Calculated properties

With r2SCAN, we obtain for Pd3ThSe4 (palladium thorium selenide) (Pm-3n, #223) a conventional cell volume of 349.4 Å³ and a number of atoms in the cell of 16.

With HISS, we obtain for Ba3Pd2P4 (barium palladium phosphide) (C2/m, #12) a conventional cell volume (18 atoms) of 426.4 Å³.

Calculations on brucite Mg(OH)2 (P-3m1, #164) with PBE0 yield a conventional cell volume of 41.05 Å³, a number of formula units Z of 1 and a volume per atom of 8.210 Å³.

Calculations on BaScAlO4 (barium scandium aluminum oxide) (Imma, #74) with SevenNet-0 (machine-learned potential) yield a conventional cell volume of 392.9 Å³ and a number of atoms in the cell of 28.